Formula, Symmetry, System, Method, Result, experiment
monoclinic Ti2O3, #12, -, r²SCAN, density 4.54 g/cm³; energy above competing phases 54 meV/atom; cohesive energy 6.69 eV/atom; states at Fermi level 0.41 per eV per atom, "Ti2O3 (R-3c): cohesive energy 6.666 eV per atom; Ti2O3 (corundum type, R-3c): density 4486 kg/m³"
TiSi2C3, I-4m2, +3% biaxial strain in the (001) plane, PBE, electron effective mass 0.31 electron masses, -
monoclinic WO2Br2, #9, -, HSE06+D3, magnetic moment 0.00 μB per atom, -
tetragonal MoNb, #123, "SL with (m, n) = (3, 3)", vdW-DF2, volume 17.9 Å³ per atom, -
rhombohedral Al3ZnHf2, #166, -, r²SCAN, density 8.30 g/cm³; energy above competing phases -27 meV/atom; cohesive energy 4.66 eV/atom; states at Fermi level 0.33 per eV per atom, -
monoclinic CoFeO4H2, #6, -, r2SCAN+rVV10, calculated least direct gap 1.17 eV, -
tetragonal Ti2LaKO6, #121, -, r2SCAN+rVV10, volume 11.8 Å³ per atom, -
orthorhombic Si2N2O, #36, uniaxially strained by -1% along [100], GW (G0W0@PBE), calculated band gap 7.04 eV, -